Calculated properties

[r2SCAN+rVV10] CrO3 (chromic anhydride) (space group Pmc2_1, #26): effective mass of electrons = 1.80 m0
[r2SCAN+U] HgCr2(P2O7)2 (space group P-1): effective mass of electrons = 1.50 m0